## NaSr3Bi3WO12 (space group P1)
r²SCAN results
V/N: 15.1 Å³/atom

## MnCo4Ga3 (space group Pmmm)
r²SCAN results
V/N: 11.7 Å³/atom